{"formula": "Si", "sg": "Fd3̄m", "case": "C–vacancy pair moving on the Si sublattice, diamond-cubic, -1 charge state, unpaired electrons: 1", "xc": "DFT (r2SCAN)", "migration barrier (in all three dimensions) [eV]": 2.77, "top of the highest hop in which the guest moves [eV]": 2.77}